Crystal  Symmetry  Functional  Result
Sr2CaAl  P4mm  OFR2  volume of the conventional unit cell 154.9 Å³; number of formula units Z 1; volume per atom 38.74 Å³
PbFCl-type bismuth(III) oxybromide  -  r2SCAN+rVV10  volume of the conventional unit cell 125.2 Å³; number of atoms in the cell 6
cubic BaWSe3  Pm-3m  r2SCAN-L  volume of the conventional unit cell (5 atoms) 128.2 Å³
tetragonal Ga2S2Te  I4_1md  WC  volume of the conventional unit cell (Z = 4) 508.1 Å³
monoclinic Pd6Ag7Hg  C2  PET-MAD-S 1.6 (machine-learned potential)  volume of the conventional unit cell (28 atoms) 461.7 Å³
orthorhombic HgSnBiAs  I2_12_12_1  GGA-PBEsol  volume of the conventional unit cell 519.7 Å³; number of formula units Z 4
hexagonal InSnSb  P6_3mc  r²SCAN  volume of the conventional unit cell (Z = 2) 179.9 Å³
rhombohedral Hf2Zr3C5  R-3m  PET-OMAD-S (machine-learned potential)  volume of the conventional unit cell (hexagonal axes) 376.0 Å³; number of formula units Z 3; volume per atom 12.53 Å³
orthorhombic ZnAl2As2Te  Cmc2_1  r2SCAN+rVV10  volume of the conventional unit cell (24 atoms) 586.8 Å³
trigonal Lu2O2Se (lutetium oxyselenide)  P-3m1  rSCAN  volume of the conventional unit cell (5 atoms) 81.02 Å³
monoclinic PbSnSSe  P2/m  r²SCAN  volume of the conventional unit cell (8 atoms) 216.0 Å³; volume per atom 27.00 Å³
Cd6SSe5  P3m1  GGA-PBE  volume of the conventional unit cell (12 atoms) 350.4 Å³